Simulation summary

Within r2SCAN+rVV10 and r2SCAN, AuYTe<sub>2</sub> (Ima2) (remark: signs depend on the cell's orientation) is found to have an e15 coefficient of -0.04 C/m2, an e24 coefficient of -0.01 C/m2, an e31 coefficient of -0.49 C/m2, an e32 coefficient of -0.07 C/m2 and an e33 coefficient of -0.12 C/m2.
BiMgS2Cl (C2/m) was studied in r2SCAN shifted to the HSE06 gap, where its direct absorption onset at α = 1 μm⁻¹ equals 3.32 eV, its computed absorption onset relative to the band gap equals 0.26 eV, its direct absorption onset at α = 10 μm⁻¹ equals 3.56 eV, its direct absorption coefficient at 589 nm equals 0.00 per μm and its ideal solar cell efficiency for a 0.5 μm thick absorber with direct absorption only equals 1.9 %.
Within DFT (r2SCAN), PuUK<sub>2</sub>N<sub>4</sub> (P2/m) is found to have an electron effective mass m<sub>n</sub>* (density of states) of 9.4 mₑ, an effective density of states at the conduction band edge at room temperature of 7.3e+20 cm⁻³, a ΔE to next CB (same spin) of 0.00 eV, an energy of the opposite-spin conduction band minimum above the CBM of 0.11 eV, a hole mass of 4.4 mₑ and a valence band DOS mass of 3.8 mₑ.
N on Se's site in Cd4BeSe5 (I-4) (site 8g at 0.09 0.82 0.78) was studied in hybrid DFT (HSE06), where its trap level E<sub>t</sub> − E<sub>v</sub> (+/−) equals 0.35 eV and its trap depth E<sub>c</sub> − E<sub>t</sub> (+/−) equals 1.63 eV.